Simulation summary

scandium hafnium vanadium oxide (Sc2HfVO) in No. 123
functional: CHGNet 0.3.0 (machine-learned potential)
remark: not the ground state
elastic tensor component C44: 38.02 GPa
Hill-averaged Poisson ratio: 0.370
longitudinal sound speed in the polycrystalline material: 5.219 km s⁻¹
polycrystalline transverse sound velocity: 2.368 km s⁻¹
elastic Debye temperature θD: 304.8 K

TbFe2B2 in I4/mmm
functional: r2SCAN meta-GGA
remark: 4f moments left out
d ln M/d ln V: 0.15
bulk modulus B: 135 GPa

ScV2Ni9 intermetallic in No. 123
functional: r2SCAN meta-GGA
mean Sc Bader volume: 9.2 Å^3
mean V Bader volume: 9.2 Å^3
mean Ni Bader volume: 12.1 Å^3

manganese iron chromium oxide (Mn3FeCr8O16) in No. 8
functional: r²SCAN+U
EFG Vzz (Fe): 19.9 ×10²¹ V/m²
(Vxx − Vyy)/Vzz at the Fe site: 0.00

K2CdPb in Cmcm
functional: r2SCAN meta-GGA
highest LO frequency of the IR-active modes: 166 1/cm

BiAl2SbP2TeS8 in P1
functional: HSE06 with spin-orbit coupling
HSE06 band-gap energy (SOC included): 0.27 eV
VBM spin splitting (HSE06): 44 meV
linear spin-splitting coefficient at the valence band maximum (HSE06): 0.47 eV Å
Rashba character of the spin texture around the valence band maximum in HSE06: 20 %
fraction of the valence-band-edge spin texture along a single axis (HSE06): 77 %
overall weight of one spin axis in the VB-edge spin texture with the HSE06 hybrid functional: 77 %

LaCeMg2Hg4 intermetallic in No. 166
functional: r2SCAN meta-GGA
plasma energy ħω_p: 4.69 eV
rms Fermi velocity ⟨v_F²⟩^(1/2): 6.85 ×10⁵ m/s
ρ0 × λ: 15.8 ×10⁻¹⁶ Ω m²
minimum plasma frequency: 4.67 eV
largest intraband plasma frequency: 4.69 eV
product of resistivity and electron mean free path along the most favourable axis: 15.8 ×10⁻¹⁶ Ω m²

indium aluminum nitride (In3AlN4) in No. 8, substitutional Sn on the In site (Sn_In), Wyckoff position 2a at (0.49, 0, 0.49), chemical potentials set by the host's decomposition phases
functional: r²SCAN with HSE06 band edges
remark: further charges may be stable; Its formation energy is below zero at every Fermi level, so either the crystal takes up this defect in bulk, or a competing phase that would limit it isn't listed
defect formation energy at mid-gap: -0.84 eV

Br2 Li5 N1 in No. 71, at a temperature of 300 K
functional: r2SCAN meta-GGA
size of cubic forces relative to harmonic forces in per cent for classical thermal motion: 22
four-phonon percentage of the total scattering rate of heat-carrying phonons: 15
coherences' conductivity κC as a percentage of total lattice thermal conductivity: 12

crystalline Hf3ZrC4/amorphous Al2O3, with 7 interfacial O atoms per nm²
functional: r²SCAN with HSE06 band edges
remark: a learned potential made the glass; doubtful
EF − Ev at the interface: 4.284 eV

zinc(II) sulfide in No. 186
functional: r2SCAN meta-GGA
energy above the convex hull: 0.0 meV atom⁻¹
E_coh per atom: 3.19 eV per atom
ρ: 4.13 g/cm3
measured: ZnS (phase not stated): cohesive energy = 3.18 eV per atom (heats of formation); ZnS (wurtzite, P63mc): density = 4.1 g/cm³ (300 K)

Co6 Ge2 P1 in No. 189
functional: r2SCAN meta-GGA
d ln M/d ln V: 0.82

vanadium palladium nickel germanide (VPd2NiGe2) in No. 115, (0 0 1) surface plane, 19.9 Å thick layer
functional: r2SCAN meta-GGA
net spin moment: 0.45 μ_B/atom

Cr1 O12 P3 Sr1 Ti1 in No. 161
functional: r²SCAN+U
distance between the nearest phosphorus and oxygen atoms: 1.51 Å
distance between the nearest titanium and oxygen atoms: 1.90 Å
distance between the nearest chromium and oxygen atoms: 1.94 Å
distance between the nearest strontium and oxygen atoms: 2.53 Å

I3 Na1 O8 in No. 81
functional: r²SCAN shifted to the HSE06 gap
direct absorption edge (α = 1 μm⁻¹): 4.72 eV
calculated onset energy in excess of the band gap Eg: 0.07 eV
direct absorption edge (α = 10 μm⁻¹): 4.78 eV
linear absorption coefficient (direct transitions, 589 nm): 0.00 per μm
ideal solar cell efficiency for a 0.5 μm thick absorber with direct absorption only: 0.0 %

orthorhombic copper germanium selenide
functional: r²SCAN+D3(BJ)+SOC
remark: doubtful: the average over energy may be far from the value at the Fermi level itself, and can even change the other way
N(E) within ~0.4 eV of EF: 0.171 states/eV per atom

ZrSiS/single-layer SnS junction
functional: r²SCAN+rVV10
work of adhesion W_adh for rigid separation: 0.332 J/m2
interfacial spacing: 3.138 Å
contact work function: 4.830 eV
vacuum-level shift ΔE_vac upon sheet adsorption: -0.186 eV

indium selenide (InSe3) in No. 1
functional: r2SCAN meta-GGA
ρ: 4.78 g/cm3
energy above the lowest-energy combination of other phases: 56 meV atom⁻¹
E_coh per atom: 2.87 eV per atom

cobalt gallium germanide (Co2GaGe) in No. 123
functional: r2SCAN meta-GGA
average spin moment per Co atom including induced moments: 0.72 μB

VMoNiIr intermetallic in No. 47
functional: r2SCAN meta-GGA
remark: metallic, and in good metals electrons carry most of the heat
B/G ratio: 2.13
longitudinal wave velocity: 6.01 km s⁻¹
S-wave velocity VS: 3.23 km s⁻¹
average acoustic velocity: 3.61 km s⁻¹
ΘD: 454 K
minimum phonon thermal conductivity: 1.2 W/(m K)

Al2 As1 Cu1 Se2 in No. 119, n-type carriers
functional: r²SCAN + spin-orbit coupling
maximum PF/τ at 300 K: 4.0 ×10¹⁰ W/(m K² s)
maximum PF/τ at 600 K: 15 ×10¹⁰ W/(m K² s)
maximum PF/τ at 900 K: 37 ×10¹⁰ W/(m K² s)

VSe2 in Pa-3
functional: r²SCAN+D4
site magnetic moment (max.): 2.41 μB
μ0M: 0.58 T
min(E_non-FM) − EFM: 16 meV per magnetic atom

niobium rhodium boride (NbRh3B) in No. 221
functional: vdW-DF2
N(E) within ~0.2 eV of EF: 1.510 states/eV per atom

calcium molybdenum oxide (CaMo2O4) in No. 62
functional: r²SCAN+U
EFG Vzz (Ca): -0.51 ×10²¹ V/m²
(Vxx − Vyy)/Vzz at the Ca site: 0.71
magnitude of CQ(Ca): 0.505 MHz
max. NQR freq. (Ca): 0.102 MHz